DFT results

Co5Ge3C (space group P63/mcm) / PBE / cell volume: 205.7 Å³ / number of atoms in the cell: 18
Zr2CuSb3 (space group P-4m2) / PET-OMAD-S (machine-learned potential) / cell volume (6 atoms): 128.5 Å³ / volume per atom: 21.41 Å³
Ni3Co3MoTa (space group Amm2) / PET-OMat-S (machine-learned potential) / cell volume (Z = 2): 189.8 Å³ / volume per atom: 11.86 Å³
CoFe2NbTiSi (space group Cmc21) / r2SCAN / cell volume: 312.7 Å³ / number of atoms in the cell: 24 / volume per atom: 13.03 Å³
NiTi (space group P21/m) / r2SCAN / cell volume (4 atoms): 54.06 Å³
TaW2Re (space group Pnma) / PBE / cell volume (16 atoms): 260.3 Å³
Ga5P4Sb (space group R3m) / MS0 / cell volume (hexagonal axes): 655.1 Å³ / number of formula units Z: 3
PdNi2Ga (space group P4/mmm) / r2SCAN / cell volume: 49.41 Å³ / number of formula units Z: 1